Crystal  Symmetry  System  Theory  Remark  Formation enthalpy [eV]
Pd$_{4}$V$_{3}$  P6/mmm, no. 191  neutral palladium on the vanadium site ($\mathrm{Pd_{V}}$), 28-atom host supercell, Pd-rich regime  HSE06  doubtful: it includes the strain energy of another functional's geometry  -0.50
HfTeSe$_{4}$  C2/m, no. 12  neutral missing selenium atom ($\mathrm{v_{Se}}$) (next to 2 Hf and 1 Te), vs. pure elements, 36 atoms/cell  r2SCAN+D3(BJ)  -  1.84
Y$_{2}$CsF$_{7}$  Cmmm, no. 65  neutral missing fluorine atom ($\mathrm{v_{F}}$) (site 3 of 3), vs. pure elements, 40 atoms/cell  SevenNet-l3i5 (machine-learned potential)  -  4.40
In5AlP5As  Cm  neutral Al-on-In antisite (site 5 of 5), 36-atom cell, from the pure elements  LDA  -  -0.68
ZnMnLa$_{2}$N  P4/mmm, no. 123  neutral missing zinc atom ($\mathrm{v_{Zn}}$), vs. pure elements, 30 atoms/cell  HSE06  doubtful: it includes the strain energy of another functional's geometry  1.21
La$_{4}$Sb$_{3}$O$_{4}$  C2, no. 5  neutral missing lanthanum atom ($\mathrm{v_{La}}$) (site 2 of 3), vs. pure elements, 33 atoms/cell  PBEsol  -  6.22
Na$_{2}$CsH$_{3}$  Immm, no. 71  neutral missing cesium atom ($\mathrm{v_{Cs}}$), vs. pure elements, 30 atoms/cell  HSE06  doubtful: it includes the strain energy of another functional's geometry  3.29
In$_{7}$Ir$_{3}$  Im$\bar{3}$m, no. 229  neutral interstitial indium ($\mathrm{In_{i}}$), 40-atom host supercell, Ir-rich regime  MACE-MPA-0 (machine-learned potential)  -  2.45
Mo$_{10}$Si$_{5}$P  C2, no. 5  neutral missing silicon atom ($\mathrm{v_{Si}}$) (next to 8 Mo and 2 P), vs. pure elements, 32 atoms/cell  LDA  doubtful: it includes the strain energy of another functional's geometry  1.80
Ga$_{2}$TeS  -  neutral missing sulfur atom ($\mathrm{v_{S}}$) in a sheet, vs. pure elements, 32 atoms/cell  N12  doubtful: it includes the strain energy of another functional's geometry  2.66
Zn$_{2}$SnCd$_{2}$Te$_{5}$  Cm, no. 8  neutral missing tellurium atom ($\mathrm{v_{Te}}$) (next to 2 Zn), vs. pure elements, 30 atoms/cell  MACE-MPA-0+D3(BJ) (machine-learned potential)  -  0.70
Ba$_{2}$As  Fm$\bar{3}$m, no. 225  neutral barium on the arsenic site ($\mathrm{Ba_{As}}$), 24-atom host supercell, As-rich regime  LDA  -  6.21
SrBiCuSe3  P21/m  neutral Sr vacancy, Sr-rich  r2SCAN+rVV10  -  4.30
InNiZrSe$_{3}$  Cmcm, no. 63  neutral nickel on the zirconium site ($\mathrm{Ni_{Zr}}$), vs. pure elements, 36 atoms/cell  PET-OMat-S (machine-learned potential)  -  4.20
Hf5IrNi2  Fmmm  neutral Ir vacancy, 32-atom cell, from the pure elements  vdW-DF2  doubtful: it includes the strain energy of another functional's geometry  3.60
GaPtLa  Pnma, no. 62  neutral missing lanthanum atom ($\mathrm{v_{La}}$), in the lanthanum-rich limit  r2SCAN  -  2.96